DFT results

Within r²SCAN+rVV10, AgBiTe2 [P21/m, #11] is found to have a shear modulus G of 14.7 GPa and a Young's modulus of elasticity of 37 GPa.
Sn5Si7 [Cm] was studied in PET-OMat-S (machine-learned potential), where its atomic volume equals 26.3 Å³ per atom.